Simulation summary

- Pd5Se8 in F-43m: r2SCAN+rVV10 magnetic moment per formula unit 0.00 μB
- LiHgCdInS4 in P-1: HSE06+D3 magnetic moment per formula unit 0.00 μB
- monoclinic V3O5F in Pc: r2SCAN+U magnetic moment per formula unit 4.00 μB
- NaPt in P63/mmc: r2SCAN meta-GGA magnetic moment per formula unit 0.00 μB
- SrB2C8 in Ima2: HSE06 hybrid DFT magnetic moment per formula unit 0.00 μB
- trigonal Cs2LiRuI6 in P-3m1: r2SCAN+rVV10 (remark: the magnetic order is undecided) magnetic moment per formula unit 0.00 μB
- orthorhombic CuBSeS in I2_12_12_1: r2SCAN meta-GGA magnetic moment per formula unit 0.00 μB
- cubic Hf4Ni3CuSn4 in P-43m: r2SCAN meta-GGA magnetic moment per formula unit 0.00 μB
- tetragonal V4CoIr4 in I4/mmm: r2SCAN meta-GGA magnetic moment per formula unit 0.00 μB
- tetragonal NbIr2Zn in I4/mmm: r2SCAN meta-GGA magnetic moment per formula unit 0.00 μB
- orthorhombic BaIr2Be2 in Fddd: r2SCAN meta-GGA magnetic moment per formula unit 0.00 μB
- FeNb3Te6 in P6322: r2SCAN+rVV10 magnetic moment per formula unit 0.00 μB
- monoclinic Nd2Zr3N3 in P2_1/m: r2SCAN meta-GGA (remark: 4f moments left out) magnetic moment per formula unit 0.00 μB
- tetragonal YMg5Pt in P4/mmm: GGA-PBEsol magnetic moment per formula unit 0.00 μB
- TaFe6Ga in P4/mmm: WC (remark: another spin order may be lower) magnetic moment per formula unit 11.26 μB
- L12 Ni3Pt: DFT-LDA magnetic moment per formula unit 2.4 μB
- rhombohedral Pb4SF6 in R-3m: r2SCAN+rVV10 magnetic moment per formula unit 0.00 μB
- Hf2Ti2C3N in R3m: r2SCAN meta-GGA magnetic moment per formula unit 0.00 μB
- CrMoCN in P3m1: GGA-PBEsol (remark: another spin order may be lower) magnetic moment per formula unit 0.72 μB
- tetragonal ThGa2 in I4_1/amd: r2SCAN meta-GGA magnetic moment per formula unit 0.00 μB
- orthorhombic Mn2Rh3Ir3 in Pmmm: r2SCAN meta-GGA magnetic moment per formula unit 0.00 μB
- hexagonal MoCo3 in P-6m2: MVS (remark: other calculations of this phase find no net moment) magnetic moment per formula unit 4.81 μB
- monoclinic Cu8Hg3TaSi4Te8Se8 in C2: r2SCAN+rVV10 (remark: the magnetic order is undecided) magnetic moment per formula unit 0.00 μB
- trigonal ScHf10N12 in P3m1: r2SCAN meta-GGA magnetic moment per formula unit 0.00 μB
- hexagonal Mg2Ge3O8 in P6_3mc: r2SCAN meta-GGA magnetic moment per formula unit 0.00 μB
- hexagonal Ta2Ga2C in P6_3/mmc: r2SCAN+rVV10 magnetic moment per formula unit 0.00 μB
- rhombohedral InGaSe2 in R3m: r2SCAN meta-GGA magnetic moment per formula unit 0.00 μB
- tetragonal FrLiCl2 in I-4m2: r2SCAN+rVV10 magnetic moment per formula unit 0.00 μB
- orthorhombic ZnGa2GeN4 in Pmn2_1: r2SCAN+rVV10 magnetic moment per formula unit 0.00 μB
- CoRuSiP in Pmn21: r2SCAN meta-GGA magnetic moment per formula unit 0.00 μB
- delta-HfN: r2SCAN meta-GGA magnetic moment per formula unit 0.00 μB
- tetragonal DyVO4 in I4_1/amd: PBEsol+U (remark: other calculations of this phase find no net moment) magnetic moment per formula unit 5.00 μB